tetragonal Ta3W5 (space group P4/mmm, no. 123); r2SCAN; imaginary part of the interband dielectric function at 3 eV 19; imaginary part of the interband dielectric function at 5 eV 19
Sc6NiGe2 (space group P-62m); r2SCAN; imaginary part of the interband dielectric function at 0.5 eV 41; imaginary part of the interband dielectric function at 0.75 eV 26; imaginary part of the interband dielectric function at 1 eV 33; imaginary part of the interband dielectric function at 1.25 eV 23; imaginary part of the interband dielectric function at 1.5 eV 19; imaginary part of the interband dielectric function at 2 eV 11
orthorhombic Co3Ir (space group Cmmm, no. 65); r2SCAN; imaginary part of the interband dielectric function at 0.5 eV 76; imaginary part of the interband dielectric function at 0.75 eV 48; imaginary part of the interband dielectric function at 1 eV 37; imaginary part of the interband dielectric function at 1.25 eV 33; imaginary part of the interband dielectric function at 1.5 eV 29; imaginary part of the interband dielectric function at 2 eV 25
orthorhombic VAl (space group Pmma, no. 51); r2SCAN; imaginary part of the interband dielectric function at 0.5 eV 75; imaginary part of the interband dielectric function at 0.75 eV 43; imaginary part of the interband dielectric function at 1 eV 29; imaginary part of the interband dielectric function at 1.25 eV 32; imaginary part of the interband dielectric function at 1.5 eV 23; imaginary part of the interband dielectric function at 2 eV 20
rhombohedral AgSn2Bi (space group R-3m, no. 166); r2SCAN+rVV10; imaginary part of the interband dielectric function at 0.5 eV 80; imaginary part of the interband dielectric function at 0.75 eV 55; imaginary part of the interband dielectric function at 1 eV 39; imaginary part of the interband dielectric function at 1.25 eV 26; imaginary part of the interband dielectric function at 1.5 eV 18; imaginary part of the interband dielectric function at 2 eV 12
hexagonal TmCuSi (space group P63/mmc, no. 194); r2SCAN; imaginary part of the interband dielectric function at 3 eV 7.2; imaginary part of the interband dielectric function at 5 eV 11
Au4In2Si (space group P21/m); r2SCAN; imaginary part of the interband dielectric function at 0.5 eV 115; imaginary part of the interband dielectric function at 0.75 eV 75; imaginary part of the interband dielectric function at 1 eV 56; imaginary part of the interband dielectric function at 1.25 eV 43; imaginary part of the interband dielectric function at 1.5 eV 37; imaginary part of the interband dielectric function at 2 eV 20
CrB-type SrSi; r2SCAN; imaginary part of the interband dielectric function at 0.5 eV 9.5; imaginary part of the interband dielectric function at 0.75 eV 9.6; imaginary part of the interband dielectric function at 1 eV 13; imaginary part of the interband dielectric function at 1.25 eV 7.3; imaginary part of the interband dielectric function at 1.5 eV 5.5; imaginary part of the interband dielectric function at 2 eV 8.3
orthorhombic AcRu2B2 (space group Fddd, no. 70); r2SCAN; imaginary part of the interband dielectric function at 0.5 eV 40; imaginary part of the interband dielectric function at 0.75 eV 33; imaginary part of the interband dielectric function at 1 eV 27; imaginary part of the interband dielectric function at 1.25 eV 21; imaginary part of the interband dielectric function at 1.5 eV 17; imaginary part of the interband dielectric function at 2 eV 18
Li2Ag4InGa (space group P4/mmm); r2SCAN; imaginary part of the interband dielectric function at 3 eV 9.8; imaginary part of the interband dielectric function at 5 eV 4.4
LuH3 (space group P-3c1); r2SCAN; imaginary part of the interband dielectric function at 3 eV 7.8; imaginary part of the interband dielectric function at 5 eV 6.6
tetragonal Sc4IrPd3 (space group P4/mmm, no. 123); r2SCAN; imaginary part of the interband dielectric function at 0.5 eV 47; imaginary part of the interband dielectric function at 0.75 eV 27; imaginary part of the interband dielectric function at 1 eV 22; imaginary part of the interband dielectric function at 1.25 eV 13; imaginary part of the interband dielectric function at 1.5 eV 9.4; imaginary part of the interband dielectric function at 2 eV 7.5
hexagonal Nb6NiAs2 (space group P-62m, no. 189); r2SCAN; imaginary part of the interband dielectric function at 3 eV 18; imaginary part of the interband dielectric function at 5 eV 11
hexagonal ZrZnSi (space group P-6m2, no. 187); r2SCAN; imaginary part of the interband dielectric function at 0.5 eV 63; imaginary part of the interband dielectric function at 0.75 eV 42; imaginary part of the interband dielectric function at 1 eV 31; imaginary part of the interband dielectric function at 1.25 eV 26; imaginary part of the interband dielectric function at 1.5 eV 23; imaginary part of the interband dielectric function at 2 eV 20
TiAg3Zn12 (space group P4/mmm); r2SCAN; imaginary part of the interband dielectric function at 0.5 eV 102; imaginary part of the interband dielectric function at 0.75 eV 80; imaginary part of the interband dielectric function at 1 eV 66; imaginary part of the interband dielectric function at 1.25 eV 53; imaginary part of the interband dielectric function at 1.5 eV 44; imaginary part of the interband dielectric function at 2 eV 33
CuIn3Sn (space group C2/m); r2SCAN; imaginary part of the interband dielectric function at 3 eV 8.1; imaginary part of the interband dielectric function at 5 eV 2.6